Computed values

Mg2SiO4 (dimagnesium silicate) (P-3m1), Mg_Si, in the growth limit that most favours this defect by r²SCAN with HSE06 band edges (remark: further charges may be stable) → defect formation energy at mid-gap 2.55 eV
Sr6CaHf(BO3)6 (R-3), Si on B's site, in the growth that favours it most by r²SCAN with HSE06 band edges → defect formation energy at mid-gap 0.54 eV
2H-CuInO2 (P63/mmc), In on Cu's site, in the growth that favours it most by r²SCAN with HSE06 band edges (remark: further charges may be stable) → defect formation energy at mid-gap 2.11 eV
α-SrCN2 (Pnma), interstitial H, in the growth that favours it most by r²SCAN with HSE06 band edges → defect formation energy at mid-gap 1.86 eV
MgCd4Te5 (R3m), Mg vacancy, in the growth that favours it most by r²SCAN+rVV10 with HSE06 band edges → defect formation energy at mid-gap 1.31 eV
AgSnO(AsO4) (C2/c), V_Sn, μ_i fixed by the host's decomposition phases by r²SCAN with HSE06 band edges → defect formation energy at mid-gap 3.85 eV
Sb8Se3S9 (P-1), V_Sb, Wyckoff position 2i (0.14, 0.82, 0.53), at the chemical potential limit that most favours the defect by r²SCAN+rVV10 with HSE06 band edges → defect formation energy at mid-gap 0.59 eV
BeCN2 (I-42d), S_N, μ_i fixed by the host's decomposition phases by r²SCAN with HSE06 band edges → defect formation energy at mid-gap 3.36 eV
Na3SmBr6 (R-3), Zr on Sm's site, in the growth that favours it most by r²SCAN+rVV10 with HSE06 band edges → defect formation energy at mid-gap -0.11 eV
CdAs2 (cadmium diarsenide) (I4122), Ge_As, in the growth limit that most favours this defect by r²SCAN+rVV10 with HSE06 band edges → defect formation energy at mid-gap 1.02 eV
CdGeN2 (Pna21), Sb on Ge's site, in equilibrium with the phases into which the crystal would decompose by r²SCAN with HSE06 band edges (remark: further charges may be stable) → defect formation energy at mid-gap 1.02 eV
La3GaO6 (Cmc21), Dy on La's site, site 8b at 0.19 0.39 0.04, in the growth that favours it most by r²SCAN with HSE06 band edges (remark: further charges may be stable) → defect formation energy at mid-gap 0.37 eV